DFT results

Al8 Ni1 (I4/mmm) by r²SCAN => V/N 15.0 Å³/atom
Hf4 S3 Zr2 (P-1) by N12 => near-Fermi-level density of states (DOS, window half-width ≈ 0.4 eV) 0.396 states/eV per atom, mixing energy relative to Zr2S and Hf2S in the P-3m1 structure 1.914 meV atom⁻¹
Cu2GaAsSe4 (I-42m) by r²SCAN => in-plane electron effective mass m*ab 0.37 m_e, electron effective mass me* along the c direction 3.5 m_e
Ca2AsI (R-3m), at 600 K by r²SCAN+rVV10 => 3rd-order/2nd-order force ratio in percent for thermal displacements with classical statistics 27, percent of heat-carrying phonon scattering due to four-phonon processes 22, percentage contribution of tunneling to thermal conductivity 10
Cd4 S1 Se2 Te1 (I-42m) by r²SCAN and r²SCAN+rVV10 => no 2.560, refractive index nc (E ∥ c) 2.572
ordered Hg0.5Zn0.5Te (Cm), electron transport by r²SCAN with spin–orbit coupling (remark: The undoped crystal's own electrons and holes change the coefficient by 10 μV/K or more up to 10¹⁸ per cm³ at 900 K, and the second set's often at heavier doping and lower temperature too. Those values hang on the gap, and on giving electrons and holes the same relaxation time. r2SCAN usually makes a gap too narrow. HSE06 gives these bands a gap of 0.72 eV) => absolute Seebeck coefficient S(T = 600 K) at doping level N = 1e+18 cm⁻³ -202 μV/K, absolute Seebeck coefficient S(T = 600 K) at doping level N = 1e+19 cm⁻³ -84 μV/K
Sr2HoIrO6 (C2/m), neutral O vacancy by r²SCAN (remark: 4f moments left out) => vacancy-induced change in total magnetic moment 0.00 Bohr magnetons
Ag1 Pd1 Sr2 (P21/m) by PET-OMat-S (machine-learned potential) => V/N 29.8 Å³/atom
Ag7Ga2Al2 (Imm2) by r²SCAN => mean Ag Bader volume 19.0 Å^3, mean Ga Bader volume 15.3 Å^3, mean Al Bader volume 11.9 Å^3
N1 S1 Sc2 (R-3m) by SevenNet-l3i5 (machine-learned potential) => bulk modulus 122 GPa
glassy silicon aluminum oxynitride (Si0.92Al0.08O1.193N0.511) by r²SCAN with HSE06's shift (remark: a learned potential made the glass) => calculated optical gap E_opt from Tauc extrapolation 5.659 eV, n (λ = 633 nm) 1.652
NiSn2Te2F2 (P-4m2) by r²SCAN => Ni 3d PDOS at EF (states/eV/Ni atom) 1.28, Sn 5s PDOS at EF (states/eV/Sn atom) 0.089, Sn 5p PDOS at EF (states/eV/Sn atom) 0.14, Te 5s PDOS at EF (states/eV/Te atom) 0.024, Te 5p PDOS at EF (states/eV/Te atom) 0.64, F 2p PDOS at EF (states/eV/F atom) 0.037